Computed values

Calculations on a dilute Al solute in NiBi3 (Pnma) with r2SCAN+rVV10 (remark: it replaces Bi) yield a heat of solution ΔH_sol at the solubility limit of 1.51 eV and a solute misfit volume of -3.0 Å³ per solute atom.

With r2SCAN + spin-orbit coupling, we obtain for ZrTi2Ni2Pd2As4 (Pm) (remark: The undoped crystal's own electrons and holes change the coefficient by 10 μV/K or more up to 10²⁰ per cm³ at 300 K, up to 10²¹ at 600 K and up to 10²¹ at 900 K, and the second set's often at heavier doping and lower temperature too. Those values, of which some even have their sign reversed, hang on the overlap, and on giving electrons and holes the same relaxation time. r2SCAN can close a real gap. HSE06 gives these bands no gap) an undoped electrical conductivity over relaxation time along the best-conducting direction at room temperature of 19 ×10¹⁸ per Ω m s, an undoped electrical conductivity over relaxation time along the best-conducting direction at 600 K of 26 ×10¹⁸ per Ω m s, an undoped electrical conductivity over relaxation time along the best-conducting direction at 900 K of 34 ×10¹⁸ per Ω m s, a σ_2/τ (undoped, 300 K) of 12 ×10¹⁸ per Ω m s, a σ_2/τ (undoped, 600 K) of 18 ×10¹⁸ per Ω m s and a σ_2/τ (undoped, 900 K) of 22 ×10¹⁸ per Ω m s.

With r²SCAN, we obtain for MnCo2Al4 intermetallic (R-3m, rhombohedral) a bandwidth of hyperbolic dispersion of 0.33 eV and an average imaginary part of the interband relative permittivity (800–2500 nm) of 26.

With r²SCAN, we obtain for strontium magnesium vanadium oxide (Sr3MgV2O9) (P-3m1, trigonal) an in-plane (ab) hole effective mass of 1.9 m_e and a hole mass parallel to the c-axis of 2.5 m_e.